DFT results

[HSE06+D3(BJ)] Mo₃S₃Se₂Te (space group P3m1, No. 156): volume of the conventional unit cell (9 atoms) = 164.6 Å³, volume per atom = 18.29 Å³
[r²SCAN] Li4MgFe4Co2SiAs5 (space group Cmm2): unit cell volume (Z = 2) = 545.7 Å³, volume per atom = 16.05 Å³